Within PBEsol, Ba$_{2}$Y$_{2}$LiAg$_{3}$ [I4mm] is found to have a cell volume V (16 atoms) of 440.6 Å³.

Rb$_{2}$AgAuSe$_{2}$ [P$\bar{6}$m2] was studied in PBEsol, where its volume of the unit cell equals 172.5 Å³, its number of formula units Z equals 1 and its volume per atom equals 28.74 Å³.